First-principles data

stannite-type CuMn2InSe4 in I-42m, Fe substituting for Mn, 1 in 8 / HISS / computed width of the largest electronic gap close to EF: 2.383 eV / computed occupied-unoccupied gap: 2.383 eV / net spin magnetization integrated over the cell: 1 μB / maximum site-projected spin moment: 4.568 μB